Calculated properties

CrPt6Pb (space group P4/mmm)
functional: optB88-vdW
net magnetic moment μ: 0.4 Bohr magnetons per atom

monoclinic Ba1 Ca2 F8 V1 (space group P2/m)
functional: r2SCAN+U
net magnetic moment μ: 0.2 Bohr magnetons per atom

rhombohedral Ag1 Pd1 Pt2 (space group R-3m)
functional: r2SCAN
net magnetic moment μ: 0.2 Bohr magnetons per atom

Mn5Si2Al (space group I4/mmm), on the lattice of Mn5Ga2Al
functional: PBEsol
net magnetic moment μ: 1.0 Bohr magnetons per atom

monoclinic In1 Se1 Te1 (space group P2_1/c)
functional: r2SCAN+rVV10
net magnetic moment μ: 0.0 Bohr magnetons per atom

trigonal magnesium bismuthide
functional: r2SCAN+rVV10
net magnetic moment μ: 0.0 Bohr magnetons per atom

rhombohedral Br12 Mn1 Y7 (space group R-3)
functional: r2SCAN+rVV10
net magnetic moment μ: 0.0 Bohr magnetons per atom

rhombohedral Cd4 P3 Rb1 (space group R-3m)
functional: r2SCAN+rVV10
net magnetic moment μ: 0.0 Bohr magnetons per atom